{"formula": "(H3O)Al(H5O2)F5·2H2O", "sg": "Pc", "case": "(010) facet, terminated by half a layer of H4F2, with 2 H beneath", "xc": "r²SCAN+rVV10", "filled surface-state level above E_v [eV]": 0.31, "half the trace of the surface stress tensor (tensile positive) [N/m]": 0.8}